We ran EAM (force field) on orthorhombic Ni$_{5}$Ti (No. 65) and found that its unit-cell volume is 140.7 Å³, its number of atoms in the cell is 12 and its volume per atom is 11.73 Å³.
When PbCo3(CO3)4 (R32) is calculated with r2SCAN+U, the unit-cell volume (hexagonal axes) is 643.8 Å³, the number of formula units Z is 3 and the volume per atom is 10.73 Å³.